First-principles data

## MgPt₅As (space group P4/mmm, #123)
GGA-PBEsol results
volume of the conventional unit cell: 109.5 Å³
number of atoms in the cell: 7

## Ac₂FeAlO₆ (space group R3̄, #148)
r2SCAN+U results
unit-cell volume (hexagonal axes, Z = 3): 362.7 Å³
volume per atom: 12.09 Å³